compound	space group	method	remark	result
C<sub>2</sub>K<sub>2</sub>Pd	P-3m1	MACE-MPA-0 (machine-learned potential)	-	unit cell volume (Z = 1) 121.6 Å³
Au<sub>3</sub>Pd	I4/mmm	r²SCAN	-	unit cell volume (8 atoms) 134.6 Å³
BBeZr	P6<sub>3</sub>/mmc	r²SCAN	-	unit cell volume (6 atoms) 70.32 Å³
cubic F<sub>6</sub>FeKRb<sub>2</sub>	-	r2SCAN+U	-	unit cell volume (40 atoms) 698.4 Å³
Fe2ZrI8	C2/m	r2SCAN+U+rVV10	-	unit cell volume (22 atoms) 859.1 Å³; volume per atom 39.05 Å³
Ba<sub>3</sub>CaO<sub>4</sub>	R-3c	r²SCAN	-	unit cell volume (hexagonal axes) 959.5 Å³; number of formula units Z 6
WN	F-43m	MACE-MPA-0 (machine-learned potential)	-	unit cell volume (8 atoms) 95.13 Å³
CdCoO2	P4/mmm	PBE	not the ground state	unit cell volume 47.60 Å³; number of formula units Z 1; volume per atom 11.90 Å³
NbSi	P2<sub>1</sub>3	r²SCAN	-	unit cell volume 128.3 Å³; number of formula units Z 4
Be<sub>2</sub>F<sub>6</sub>Mg	C2	HSE06	-	unit cell volume 312.3 Å³; number of atoms in the cell 18
AlLu<sub>4</sub>Mg<sub>3</sub>	P4/mmm	PBEsol	-	unit cell volume 190.4 Å³; number of atoms in the cell 8; volume per atom 23.79 Å³
Li<sub>3</sub>Nb<sub>2</sub>O<sub>6</sub>V	Cmcm	r2SCANh	-	unit cell volume (Z = 4) 431.5 Å³; volume per atom 8.990 Å³
HgNaSc<sub>2</sub>Te<sub>4</sub>	P4/mmm	AM05	-	unit cell volume (Z = 1) 215.6 Å³
Al<sub>2</sub>MgO<sub>6</sub>Zr	P4/mmm	PBEsol	-	unit cell volume 94.66 Å³; number of formula units Z 1; volume per atom 9.466 Å³
BaHoLi<sub>3</sub>O<sub>4</sub>	Pnma	r²SCAN	-	unit cell volume 434.9 Å³; number of formula units Z 4
CoHfSi<sub>2</sub>Ti	I-4m2	PBE	-	unit cell volume 152.5 Å³; number of atoms in the cell 10
SrIrO4	I41/a	r²SCAN	-	unit cell volume (24 atoms) 358.1 Å³
NiAg2	Immm	LDA	-	unit cell volume (6 atoms) 84.03 Å³
AuBaGe	P6<sub>3</sub>/mmc	PBEsol	-	unit cell volume 163.4 Å³; number of formula units Z 2; volume per atom 27.24 Å³
As<sub>2</sub>BaCa<sub>4</sub>P<sub>2</sub>Sr	I4mm	PET-OMAD-S+D3(BJ) (machine-learned potential)	-	unit cell volume (20 atoms) 655.9 Å³; volume per atom 32.80 Å³
rock-salt cadmium selenide	-	HSEsol	-	unit cell volume (8 atoms) 177.2 Å³
AgTeO3	R-3	r²SCAN	-	unit cell volume (hexagonal axes, 30 atoms) 383.1 Å³; volume per atom 12.77 Å³
SSeSi	P2<sub>1</sub>/c	LDA	-	unit cell volume (Z = 4) 281.2 Å³
Ba<sub>2</sub>Lu<sub>2</sub>O<sub>5</sub>	P4/mmm	r²SCAN	-	unit cell volume 154.5 Å³; number of atoms in the cell 9